1. In6Te11Se4 [Cm]: MPB, on r²SCAN+rVV10 with the gap of HSE06 minimum pitch between two waveguides at 1550 nm 905 nm
2. Sr2Zn3(PO4)2(TeO3)2 [P21/c], holes: r²SCAN+SOC (remark: The holes are so heavy that they may hop rather than move in bands, which the calculation assumes) Seebeck coefficient at 600 K and a carrier concentration of 1e+18 cm⁻³ 792 μV/K, Seebeck coefficient at 600 K and a carrier concentration of 1e+19 cm⁻³ 593 μV/K, Seebeck coefficient at 600 K and a carrier concentration of 1e+20 cm⁻³ 394 μV/K, Seebeck coefficient at 600 K and a carrier concentration of 1e+21 cm⁻³ 191 μV/K